First-principles data

Formula	Symmetry	Theory	Theoretical difference between the minimum direct gap and the fundamental gap with the optimally tuned hybrid functional [eV]	Tuned amount of Fock exchange in the short range [%]	Spread Ω of the Wannier function used in the optimal tuning [Å²]
lithium hexatitanate	C2/m	an optimally tuned hybrid (PBE-based)	0.00	20.2	1.11